DFT results

Crystal & Space group & Functional & Adsorption energy of H by r2SCAN [eV] & Adsorption energy of CO by r2SCAN [eV] & Adsorption energy of H less that of CO by r2SCAN [eV] \\
\hline
Ge2 Ni1 Sr1(110) surface & Cmcm, No. 63 & r2SCAN meta-GGA & -0.129 & -1.27 & 1.14 \\